InYSTe [R-3m] by r2SCAN+rVV10 -> unit cell volume (hexagonal axes) 705.8 Å³, number of atoms in the cell 24, volume per atom 29.41 Å³
Zr4S5Se3 [Pm] by rVV10 -> unit cell volume 291.7 Å³, number of formula units Z 1, volume per atom 24.31 Å³
Mn2SiP3 [Imm2] by r2SCAN -> conventional cell volume 235.0 Å³, number of atoms in the cell 12
trirutile Bi2MgO6 by PBEsol -> unit cell volume 231.1 Å³, number of formula units Z 2, volume per atom 12.84 Å³
Ba3Ge7S17 [P1] by HSEsol -> volume of the conventional unit cell 664.7 Å³, number of atoms in the cell 27
Sn4Pb [P-3m1] by r2SCAN-L -> cell volume V (Z = 1) 142.6 Å³
Zr2TaFe [P4mm] by PBEsol -> volume of the conventional unit cell (4 atoms) 71.04 Å³, volume per atom 17.76 Å³
Ga3InSb4 [P3m1] by PBE -> volume of the unit cell 506.1 Å³, number of atoms in the cell 16
In4Al3As4P3 [R3m] by r2SCAN -> cell volume (hexagonal axes, 42 atoms) 1044 Å³, volume per atom 24.86 Å³
CdTlCsCl4 [P2_1/m] by r2SCAN+rVV10 -> volume of the conventional unit cell 446.0 Å³, number of formula units Z 2
VCs2Te2S [C2/m] by r2SCAN+rVV10 -> unit cell volume 964.8 Å³, number of formula units Z 4, volume per atom 40.20 Å³
PbHSI [C2/m] by optB86b-vdW -> unit-cell volume 411.7 Å³, number of formula units Z 4
Y2ScPdGa3Ge2 [Amm2] by r2SCAN -> unit cell volume (18 atoms) 343.4 Å³, volume per atom 19.08 Å³
AlAu8 [I4/mmm] by r2SCAN+SOC -> unit cell volume 306.7 Å³, number of atoms in the cell 18
SnIn3Sr2 [Cm] by r2SCAN -> cell volume (12 atoms) 363.1 Å³
Ni2Pd3Pt3 [Pmmm] by r2SCAN -> volume of the conventional unit cell 113.6 Å³, number of formula units Z 1